1. CaCu5-type LaNi5 [P6/mmm]: r2SCAN meta-GGA unit-cell volume 83.88 Å³, number of atoms in the cell 6
2. monoclinic magnesium metastannate [C2/m, monoclinic]: DFT (PBEsol) conventional cell volume (20 atoms) 246.4 Å³
3. orthorhombic distrontium copper trioxide [Immm, orthorhombic]: SevenNet-0 (machine-learned potential) cell volume V (Z = 2) 178.9 Å³
4. orthorhombic KAuCl₂ [Amm2, orthorhombic]: DFT (PBEsol) cell volume (Z = 2) 200.5 Å³
5. monoclinic gallium orthoniobate [P2₁/c, monoclinic]: r2SCAN meta-GGA conventional cell volume 130.8 Å³, number of atoms in the cell 12, volume per atom 10.90 Å³
6. trigonal CaAl₂Ge₂O₈ [P-3, trigonal]: r2SCAN+D3(BJ)-ATM unit cell volume (Z = 1) 176.5 Å³
7. Hg [P63/mmc]: DFT (PBE) (remark: doubtful: it relaxed to a cell whose proportions differ from the given one's by over 8%) cell volume 63.06 Å³, number of atoms in the cell 2
8. K2ZrTiO6 [Cm]: DFT (PBEsol) volume of the unit cell 264.1 Å³, number of formula units Z 2
9. orthorhombic Au₄CuGa [Cmmm, orthorhombic]: MS-PBEl conventional cell volume (12 atoms) 189.2 Å³
10. orthorhombic Lu₂RuZn [Amm2, orthorhombic]: r2SCAN meta-GGA unit-cell volume (8 atoms) 162.5 Å³, volume per atom 20.31 Å³
11. Zn3GaN4 [P-43m]: PET-OMAD-S (machine-learned potential) conventional cell volume 92.22 Å³, number of formula units Z 1, volume per atom 11.53 Å³
12. NbSn [P213]: WC cell volume (Z = 4) 157.9 Å³, volume per atom 19.73 Å³
13. orthorhombic Na₂FeC₅N₆H₄O₃ [Pnnm, orthorhombic]: PET-MAD-S 1.6 (machine-learned potential) cell volume 1110 Å³, number of formula units Z 4, volume per atom 13.22 Å³
14. orthorhombic Al₃B₂As₅ [Imm2, orthorhombic]: PET-OMAD-S (machine-learned potential) cell volume V (20 atoms) 377.1 Å³
15. orthorhombic V₂NiSi₂ [Immm, orthorhombic]: DFT (PBEsol) conventional cell volume 123.8 Å³, number of formula units Z 2
16. Mg6NiGa2 [P-62m]: r2SCAN meta-GGA volume of the conventional unit cell 167.3 Å³, number of atoms in the cell 9